Computed values

With HSE06, we obtain for rhombohedral PmMo3B4O12 (R32, #155) (remark: 4f moments left out) a highest Mo on-site moment magnitude within atom-centered spheres of 1.76 μB.
Calculations on Mn5Sn(PO4)6 (P1) with HSE06 yield a highest Mn on-site moment magnitude within atom-centered spheres of 4.29 μB.
Calculations on orthorhombic UCsF5 (Imma, #74) with HSE06 yield a highest U on-site moment magnitude within atom-centered spheres of 1.63 μB.
With HSE06, we obtain for trigonal Ba2FeNbO6 (barium iron niobate) (P-3m1, #164) a highest Fe on-site moment magnitude within atom-centered spheres of 4.09 μB and a highest O on-site moment magnitude within atom-centered spheres of 0.11 μB.